Compound; Symmetry; System; Theory; Remark; Result
α-titanium nitride bromide; Pmmn; point defect V_Br; HSE06; further charges may be stable; "transition level above valence band (+1/0) 1.59 eV; transition level below conduction band (+1/0) 0.01 eV"
monoclinic La4Al2O9; P21/c; point defect La_i; r2SCAN with HSE06 band edges; -; "transition level above valence band (+3/+2) 4.16 eV; transition level below conduction band (+3/+2) 1.55 eV; transition level above valence band (+2/+1) 4.64 eV; transition level below conduction band (+2/+1) 1.08 eV; transition level above valence band (+1/0) 5.08 eV; transition level below conduction band (+1/0) 0.63 eV"
tetragonal CuHg2BS4; I-4; point defect V_Cu; HSE06; -; "transition level above valence band (0/-1) 0.03 eV; transition level below conduction band (0/-1) 1.23 eV"
2H-SnS2; P-3m1; interstitial S; r2SCAN+rVV10 with HSE06 band edges; -; "transition level above valence band (+4/+3) 0.32 eV; transition level below conduction band (+4/+3) 2.00 eV; transition level above valence band (+3/+2) 0.46 eV; transition level below conduction band (+3/+2) 1.86 eV; transition level above valence band (+2/+1) 0.93 eV; transition level below conduction band (+2/+1) 1.39 eV"
monoclinic zirconia; P21/c; Sc_Zr-H_i; HSE06; -; "transition level above valence band (+1/0) 0.39 eV; transition level below conduction band (+1/0) 4.82 eV; transition level above valence band (0/-2) 4.27 eV; transition level below conduction band (0/-2) 0.94 eV"
tetragonal thorium oxyselenide; P4/nmm; point defect N_Se; r2SCAN with HSE06 band edges; -; "transition level above valence band (+1/0) 0.28 eV; transition level below conduction band (+1/0) 1.33 eV; transition level above valence band (0/-1) 0.42 eV; transition level below conduction band (0/-1) 1.19 eV"
triclinic Te2O3F2; P-1; point defect O_i; r2SCAN+rVV10 with HSE06 band edges; -; "transition level above valence band (+2/0) 1.47 eV; transition level below conduction band (+2/0) 3.19 eV"
vysotskite (palladium sulfide); P42/m; Nd at the Pd position, 4j site at (0.47, 0.26, 0); DD-RSH-CAM; "further charges may be stable; 4f levels left out"; "transition level above valence band (+1/0) 0.75 eV; transition level below conduction band (+1/0) 0.02 eV"